Computed values

Nb2MoCo (P4/mmm); HSE06; volume of the conventional unit cell: 62.87 Å³; number of formula units Z: 1
HfZrS6 (Pm); r²SCAN+rVV10; volume of the conventional unit cell: 165.4 Å³; number of atoms in the cell: 8
HfTa2N3 (P2/m); PET-OMat-S (machine-learned potential); volume of the conventional unit cell (Z = 2): 132.8 Å³; volume per atom: 11.07 Å³
BeAl2Ni3 (P-3m1); SevenNet-0 (machine-learned potential); volume of the conventional unit cell: 66.48 Å³; number of formula units Z: 1
Ga2AlBAs4 (P3m1); HSE06; volume of the conventional unit cell: 164.6 Å³; number of atoms in the cell: 8
Co5Si (Cmmm); PBEsol; volume of the conventional unit cell (Z = 2): 123.2 Å³
PtPb2 (I4/mcm); PBE; volume of the conventional unit cell: 294.5 Å³; number of formula units Z: 4
CuMoO4 (cupric molybdate) (Cmcm); r²SCAN; volume of the conventional unit cell: 306.2 Å³; number of formula units Z: 4
Ti4NiCu3 (P4mm); PBEsol; volume of the conventional unit cell (8 atoms): 108.9 Å³
Ta10Nb2Ru3 (Cm); MACE-MPA-0 (machine-learned potential); volume of the conventional unit cell: 514.9 Å³; number of atoms in the cell: 30; volume per atom: 17.16 Å³
ordered Mo0.5W0.5O3 (P-1); HSE06; volume of the conventional unit cell (16 atoms): 219.5 Å³; volume per atom: 13.72 Å³
NaAc2FeSe6 (Fm-3m); r²SCAN; volume of the conventional unit cell (40 atoms): 1004 Å³
Ag2OsCl4F2 (C2/m); r²SCAN+rVV10; volume of the conventional unit cell: 407.7 Å³; number of atoms in the cell: 18
RbEuTe2O8 (C2/c); r²SCAN; volume of the conventional unit cell: 657.6 Å³; number of formula units Z: 4
CsCl-type BeCo; PBE; volume of the conventional unit cell: 17.40 Å³; number of atoms in the cell: 2
Sr4Ni3PtIn4 (Pm); PBEsol; volume of the conventional unit cell (12 atoms): 274.1 Å³
GaSb4As5 (Cm); PET-OMAD-S (machine-learned potential); volume of the conventional unit cell: 585.9 Å³; number of formula units Z: 2
Sr3V2O7(O2) (Cm); r²SCAN; volume of the conventional unit cell: 371.0 Å³; number of atoms in the cell: 28
ScTiCu4GaAl (P4/mmm); PBEsol; volume of the conventional unit cell: 109.4 Å³; number of atoms in the cell: 8; volume per atom: 13.68 Å³
TaNb2P3 (Immm); PBEsol; volume of the conventional unit cell (12 atoms): 190.1 Å³; volume per atom: 15.84 Å³
KGaO2 (potassium metagallate) (I-42d); r²SCAN; volume of the conventional unit cell (16 atoms): 241.1 Å³
YbNi3 (R-3m); r²SCAN; volume of the conventional unit cell (hexagonal axes, 36 atoms): 498.6 Å³; volume per atom: 13.85 Å³
HfZrTi2N4 (I-4m2); PBE; volume of the conventional unit cell: 173.9 Å³; number of formula units Z: 2; volume per atom: 10.87 Å³
ordered Si0.5Ge0.5 (I-4); MS2; volume of the conventional unit cell (20 atoms): 427.5 Å³; volume per atom: 21.37 Å³
KY2(CN)(CN2)3 (P2_1/m); r²SCAN; volume of the conventional unit cell (28 atoms): 413.8 Å³
B2 AgMg (Pm-3m); r²SCAN; volume of the conventional unit cell (2 atoms): 35.91 Å³; volume per atom: 17.96 Å³
Ca3Ag4Au3 (I4/mmm); r²SCAN; volume of the conventional unit cell (Z = 2): 471.0 Å³; volume per atom: 23.55 Å³
AgBiSeS (Cmc2_1); r²SCAN+D4; volume of the conventional unit cell (Z = 4): 415.0 Å³
AgSnTe2 (R-3m); r²SCAN; volume of the conventional unit cell (hexagonal axes): 333.0 Å³; number of atoms in the cell: 12; volume per atom: 27.75 Å³
Ga3SbTe2 (P3m1); r²SCAN+rVV10; volume of the conventional unit cell: 178.7 Å³; number of atoms in the cell: 6; volume per atom: 29.79 Å³
Ge2Sb2SeTe4 (Cm); PBEsol; volume of the conventional unit cell: 520.3 Å³; number of formula units Z: 2
Cr6Rh5Pt (Immm); PBEsol (remark: doubtful); volume of the conventional unit cell (24 atoms): 302.8 Å³; volume per atom: 12.62 Å³